tetragonal Mg1 Pt3 Sc2 [P4/mmm] by r2SCAN → R at λ = 450 nm 42 %, R at λ = 550 nm 56 %, R at λ = 633 nm 67 %, R at λ = 650 nm 68 %
monoclinic Au8 Cu2 Hf1 [C2/m] by r2SCAN → R at λ = 450 nm 57 %, R at λ = 550 nm 58 %, R at λ = 633 nm 65 %, R at λ = 650 nm 66 %
tetragonal Pt4 Ru1 [I4/m] by r2SCAN → R at λ = 450 nm 75 %, R at λ = 550 nm 76 %, R at λ = 633 nm 79 %, R at λ = 650 nm 80 %
monoclinic Hf2 Sb1 Te2 [P2₁/m] by r2SCAN+rVV10 → R at λ = 450 nm 36 %, R at λ = 550 nm 40 %, R at λ = 633 nm 38 %, R at λ = 650 nm 38 %
cubic In1 Mg1 Sr2 [Fm3̄m] by r2SCAN → R at λ = 450 nm 66 %, R at λ = 550 nm 65 %, R at λ = 633 nm 60 %, R at λ = 650 nm 60 %
cubic Cu1 Hf1 Rh2 [Fm3̄m] by r2SCAN → R at λ = 450 nm 51 %, R at λ = 550 nm 44 %, R at λ = 633 nm 57 %, R at λ = 650 nm 59 %
monoclinic Ni1 Sn2 Y8 [C2/m] by r2SCAN → R at λ = 450 nm 46 %, R at λ = 550 nm 47 %, R at λ = 633 nm 49 %, R at λ = 650 nm 50 %
BaSc4Zn5 [P4/mmm] by r2SCAN → R at λ = 450 nm 51 %, R at λ = 550 nm 50 %, R at λ = 633 nm 51 %, R at λ = 650 nm 52 %
monoclinic In2 La1 Pd8 [C2/m] by r2SCAN → R at λ = 450 nm 51 %, R at λ = 550 nm 54 %, R at λ = 633 nm 55 %, R at λ = 650 nm 55 %
tetragonal Ni1 Pt4 Rh4 [I4/mmm] by r2SCAN → R at λ = 450 nm 72 %, R at λ = 550 nm 76 %, R at λ = 633 nm 78 %, R at λ = 650 nm 78 %
CuPd2PtO6 [Cmmm] by r2SCAN+U → R at λ = 450 nm 46 %, R at λ = 550 nm 43 %, R at λ = 633 nm 38 %, R at λ = 650 nm 37 %
tetragonal Al6 Mo1 Zr1 [P4/mmm] by r2SCAN → R at λ = 450 nm 54 %, R at λ = 550 nm 48 %, R at λ = 633 nm 52 %, R at λ = 650 nm 53 %